DFT results

[r²SCAN] Ca2AuGa (space group Amm2): distance to the convex hull = 46 meV/atom, cohesive energy (E_coh) = 3.26 eV/atom, DOS at the Fermi level = 0.84 per eV per atom, γ_bare = 7.88 mJ/(mol K²), ρ = 5.59 g/cm3, formation energy per atom including spin-orbit coupling = -0.663 eV/atom
[r²SCAN, harmonic, at constant volume] Ga2O3 (gallium oxide) (space group Immm, #71): r2SCAN harmonic phonon heat capacity at 298 K = 93.5 J/(mol K) [measured: Ga2O3 (β, C2/m): heat capacity 91.9 J/(mol K) (298.15 K, sample 98.67% pure)]
[r²SCAN] MgNi4Al8 (space group I4/mmm): distance to the convex hull = 42 meV/atom, cohesive energy (E_coh) = 4.23 eV/atom, DOS at the Fermi level = 0.33 per eV per atom, γ_bare = 10.0 mJ/(mol K²), ρ = 4.39 g/cm3
[PBEsol+DMFT] Lu4FeZn3 (space group P4/mmm, #123): electronic heat capacity coefficient = 16.352 mJ/(mol K²)
[r²SCAN] Zr2Pd2Sn (space group P4/mbm, #127): distance to the convex hull = 64 meV/atom, cohesive energy (E_coh) = 5.29 eV/atom, DOS at the Fermi level = 0.50 per eV per atom, γ_bare = 5.90 mJ/(mol K²), ρ = 8.84 g/cm3, formation energy per atom including spin-orbit coupling = -0.724 eV/atom
[r²SCAN] Mg4NiBi (space group Immm, #71): distance to the convex hull = 53 meV/atom, cohesive energy (E_coh) = 2.44 eV/atom, DOS at the Fermi level = 0.41 per eV per atom, γ_bare = 5.82 mJ/(mol K²), ρ = 4.67 g/cm3, formation energy per atom including spin-orbit coupling = -0.129 eV/atom
[r²SCAN] NiIrTaP glass (atomic ratio Ni:Ir:Ta:P = 55:18:9:18) (remark: a learned potential made the glass): DOS at the Fermi level = 0.63 per eV per atom, γ_band = 1.8 ×10⁻⁴ k_B/K per atom
[r²SCAN] Cu7Si (space group Fm-3m, #225): Cv (T = 50 K) = 45.6 J/(mol K), Cv (T = 100 K) = 120.0 J/(mol K), Cv (T = 200 K) = 172.8 J/(mol K), Cv (T = 298 K) = 186.4 J/(mol K), Cv (T = 600 K) = 196.0 J/(mol K), Cv (T = 1000 K) = 198.4 J/(mol K)
[PBEsol+DMFT] CrIr8 (space group I4/mmm, #139): electronic heat capacity coefficient = 20.115 mJ/(mol K²)
[PBEsol+DMFT] Sc6ZrTi (space group Pmm2, #25): electronic heat capacity coefficient = 44.528 mJ/(mol K²)
[r²SCAN+rVV10] Eu3AsSe2 (space group Immm): distance to the convex hull = 0.0 meV/atom, cohesive energy (E_coh) = 4.68 eV/atom, DOS at the Fermi level = 1.25 per eV per atom, γ_bare = 17.64 mJ/(mol K²), ρ = 6.87 g/cm3
[PBEsol+DMFT] Co4Al3Si (space group Im-3m): electronic heat capacity coefficient = 32.976 mJ/(mol K²)
[PBEsol+DMFT] RuCo2Cu (space group I-4m2, #119), (1 0 0) surface, thickness t = 5.3 Å: electronic heat capacity coefficient = 77.20 mJ/(mol K²)
[r²SCAN+rVV10] BiSbS3 (space group Pnma, #62): Cv (T = 50 K) = 44.5 J/(mol K), Cv (T = 100 K) = 81.5 J/(mol K), Cv (T = 200 K) = 109.5 J/(mol K), Cv (T = 298 K) = 117.5 J/(mol K), Cv (T = 600 K) = 123.0 J/(mol K), Cv (T = 1000 K) = 124.0 J/(mol K)
[GGA-PBEsol] LaGeNO2 (space group Imma): lowest Γ-point phonon frequency excluding acoustic modes (imaginary reported as negative) = 78.59 cm⁻¹, mean linear expansion coefficient α at 300 K = 10.41 ppm/K, Gruneisen gamma at 300 K = 2.014, C_p(300 K) = 102.25 J/(mol K), S(298.15 K) = 106.15 J/(mol K)
[r²SCAN] Pr2Zn6Ge3 (space group P-62m, #189): Cv (T = 50 K) = 103 J/(mol K), Cv (T = 100 K) = 198 J/(mol K), Cv (T = 200 K) = 251 J/(mol K), Cv (T = 298 K) = 263 J/(mol K), Cv (T = 600 K) = 272 J/(mol K), Cv (T = 1000 K) = 273 J/(mol K)
[r²SCAN] La3Ir3Ga8 (space group Immm, #71): distance to the convex hull = 89 meV/atom, cohesive energy (E_coh) = 4.71 eV/atom, DOS at the Fermi level = 0.55 per eV per atom, γ_bare = 18.2 mJ/(mol K²), ρ = 9.50 g/cm3, formation energy per atom including spin-orbit coupling = -0.709 eV/atom
[r²SCAN+rVV10] CsNbSeS2 (space group P-1, #2): distance to the convex hull = 83 meV/atom, cohesive energy (E_coh) = 4.49 eV/atom, DOS at the Fermi level = 0.23 per eV per atom, γ_bare = 2.65 mJ/(mol K²), ρ = 4.11 g/cm3
[r²SCAN] GdYScSbO7 (space group Imma, #74): S_vib(50 K) = 14 J/(mol K), S_vib(100 K) = 54 J/(mol K), S_vib(200 K) = 142 J/(mol K), S_vib(298 K) = 219 J/(mol K), S_vib(600 K) = 384 J/(mol K), S_vib(1000 K) = 518 J/(mol K)
[GGA-PBEsol] InNiBi (space group F-43m, #216): lowest Γ-point phonon frequency excluding acoustic modes (imaginary reported as negative) = 119.1 cm⁻¹, mean linear expansion coefficient α at 300 K = 16.00 ppm/K, Gruneisen gamma at 300 K = 2.109, C_p(300 K) = 76.14 J/(mol K), S(298.15 K) = 131.13 J/(mol K)
[r²SCAN] Ti2Ni-type Mg2Pd: distance to the convex hull = 0.0 meV/atom, cohesive energy (E_coh) = 3.04 eV/atom, DOS at the Fermi level = 0.36 per eV per atom, γ_bare = 2.58 mJ/(mol K²), ρ = 4.74 g/cm3
[r²SCAN+rVV10] CsAuCmTe3 (space group Cmcm, #63): distance to the convex hull = 42 meV/atom, cohesive energy (E_coh) = 3.75 eV/atom, DOS at the Fermi level = 0.48 per eV per atom, γ_bare = 1.35 ×10⁻⁴ k_B/K per atom, ρ = 7.52 g/cm3, total moment μ_tot = 0.00 μB per formula unit
[r²SCAN] La2BiInO7 (space group Imma): Cv (T = 50 K) = 43 J/(mol K), Cv (T = 100 K) = 108 J/(mol K), Cv (T = 200 K) = 189 J/(mol K), Cv (T = 298 K) = 226 J/(mol K), Cv (T = 600 K) = 261 J/(mol K), Cv (T = 1000 K) = 270 J/(mol K)
[PBEsol+DMFT] VW3S4Se4 (space group Imm2, #44): electronic heat capacity coefficient = 9.53 mJ/(mol K²)